First-principles data

With HSE06 hybrid DFT, we obtain for double perovskite barium zinc tungstate an assured m*_DOS,e (HSE06) of 3.63 m₀ and a minimum direct CB1–CB2 splitting near the CBM (HSE06, up to 5 eV) of 0.59 eV.